[HSE06 + spin-orbit coupling] AlO₃H₃ [P2₁2₁2₁, orthorhombic], negative charge carriers (e⁻): thermopower S with 1e+18 carriers/cm³ at 900 K = -527 uV/K, thermopower S with 1e+19 carriers/cm³ at 900 K = -330 uV/K, thermopower S with 1e+20 carriers/cm³ at 900 K = -150 uV/K